{"formula": "YAl2N3 (yttrium aluminum nitride)", "sg": "Cmc21", "xc": "r²SCAN", "nearest neighbours (Al–N) [Å]": 1.87, "nearest neighbours (Y–N) [Å]": 2.26}
{"formula": "InSCl", "sg": "P21/c", "xc": "r2SCAN+rVV10", "nearest neighbours (In–S) [Å]": 2.49, "nearest neighbours (In–Cl) [Å]": 2.65}
{"formula": "Zn2CrTa2O8", "sg": "C2/c", "xc": "r2SCAN+U", "nearest neighbours (Ta–O) [Å]": 1.85, "nearest neighbours (Zn–O) [Å]": 1.95, "nearest neighbours (Cr–O) [Å]": 2.02}
{"formula": "FeSeO4 (iron(II) selenate)", "sg": "Pmn21", "xc": "r2SCAN+U", "nearest neighbours (Se–O) [Å]": 1.62, "nearest neighbours (Fe–O) [Å]": 2.07}
{"formula": "mikasaite (ferric sulfate)", "xc": "r2SCAN+U", "nearest neighbours (S–O) [Å]": 1.47, "nearest neighbours (Fe–O) [Å]": 1.99}
{"formula": "NpB12", "sg": "Fm-3m", "xc": "r²SCAN", "nearest neighbours (B–B) [Å]": 1.71, "nearest neighbours (Np–B) [Å]": 2.78}
{"formula": "KLuGeS3", "sg": "P21/m", "xc": "r2SCAN+rVV10", "nearest neighbours (Ge–S) [Å]": 2.31, "nearest neighbours (Lu–S) [Å]": 2.63, "nearest neighbours (K–S) [Å]": 3.17}
{"formula": "Rb2LiHgCl5 (rubidium lithium mercury chloride)", "sg": "Cmc21", "xc": "r2SCAN+rVV10", "nearest neighbours (Li–Cl) [Å]": 2.27, "nearest neighbours (Hg–Cl) [Å]": 2.50, "nearest neighbours (Rb–Cl) [Å]": 3.17}
{"formula": "intermetallic Pt15Zn4Sn", "sg": "P4/mmm", "xc": "r²SCAN", "nearest neighbours (Pt–Zn) [Å]": 2.74, "nearest neighbours (Pt–Pt) [Å]": 2.75, "nearest neighbours (Pt–Sn) [Å]": 2.77}
{"formula": "Ni2CuB2", "sg": "P4/mbm", "xc": "r²SCAN", "nearest neighbours (B–B) [Å]": 1.87, "nearest neighbours (Ni–B) [Å]": 2.10, "nearest neighbours (Cu–B) [Å]": 2.22}
{"formula": "CaY2P (calcium yttrium phosphide)", "sg": "R-3m", "xc": "r2SCAN+rVV10", "nearest neighbours (Y–P) [Å]": 2.75, "nearest neighbours (Ca–Ca) [Å]": 3.91}
{"formula": "Sr3Cu2Ge4 (strontium copper germanide)", "sg": "C2/m", "xc": "r²SCAN", "nearest neighbours (Cu–Ge) [Å]": 2.38, "nearest neighbours (Sr–Cu) [Å]": 3.32, "nearest neighbours (Sr–Ge) [Å]": 3.32}
{"formula": "intermetallic Y2MgCu3", "sg": "P-3m1", "xc": "r²SCAN", "nearest neighbours (Mg–Cu) [Å]": 2.76, "nearest neighbours (Y–Cu) [Å]": 2.86}
{"formula": "PuZrF6 (plutonium zirconium fluoride)", "sg": "Fm-3m", "xc": "r²SCAN", "nearest neighbours (Zr–F) [Å]": 2.04, "nearest neighbours (Pu–F) [Å]": 2.41}
{"formula": "C8H14N2O7S2", "sg": "P2/c", "xc": "r2SCAN+rVV10", "nearest neighbours (H–O) [Å]": 0.98, "nearest neighbours (C–H) [Å]": 1.09, "nearest neighbours (C–O) [Å]": 1.22, "nearest neighbours (C–N) [Å]": 1.28, "nearest neighbours (C–S) [Å]": 1.76}
{"formula": "LaNb(PO4)2(SO4)", "sg": "Cc", "xc": "r²SCAN", "nearest neighbours (S–O) [Å]": 1.45, "nearest neighbours (P–O) [Å]": 1.49, "nearest neighbours (Nb–O) [Å]": 1.90, "nearest neighbours (La–O) [Å]": 2.31}
{"formula": "ThSbTe", "sg": "P4/nmm", "xc": "r2SCAN+rVV10", "nearest neighbours (Sb–Sb) [Å]": 3.13, "nearest neighbours (Th–Sb) [Å]": 3.27, "nearest neighbours (Th–Te) [Å]": 3.28}
{"formula": "Rb4GeSiTe6", "sg": "P1", "xc": "r2SCAN+rVV10", "nearest neighbours (Si–Te) [Å]": 2.46, "nearest neighbours (Ge–Te) [Å]": 2.53, "nearest neighbours (Rb–Te) [Å]": 3.61}
{"formula": "intermetallic Y6IrCu2", "sg": "Immm", "xc": "r²SCAN", "nearest neighbours (Cu–Cu) [Å]": 2.26, "nearest neighbours (Y–Cu) [Å]": 2.79, "nearest neighbours (Y–Ir) [Å]": 2.87}
{"formula": "CaAuScS3 (calcium gold scandium sulfide)", "sg": "Cmcm", "xc": "r²SCAN", "nearest neighbours (Au–S) [Å]": 2.30, "nearest neighbours (Sc–S) [Å]": 2.59, "nearest neighbours (Ca–S) [Å]": 2.76}
{"formula": "Rb2SiH4", "sg": "P21/m", "xc": "r²SCAN", "nearest neighbours (Si–H) [Å]": 1.53, "nearest neighbours (Rb–H) [Å]": 2.91}
{"formula": "C15H16N2O4", "sg": "P-1", "xc": "r2SCAN+rVV10", "nearest neighbours (H–O) [Å]": 0.97, "nearest neighbours (H–N) [Å]": 1.01, "nearest neighbours (C–H) [Å]": 1.08, "nearest neighbours (C–O) [Å]": 1.22, "nearest neighbours (C–N) [Å]": 1.33, "nearest neighbours (C–C) [Å]": 1.38}
{"formula": "VIr2Pd", "sg": "Amm2", "xc": "r²SCAN", "nearest neighbours (V–Ir) [Å]": 2.64, "nearest neighbours (Pd–Pd) [Å]": 2.67}
{"formula": "Ba3IrPt", "sg": "R-3m", "xc": "r2SCAN+rVV10", "nearest neighbours (Ir–Ir) [Å]": 2.56, "nearest neighbours (Ba–Pt) [Å]": 3.08, "nearest neighbours (Ba–Ir) [Å]": 3.30}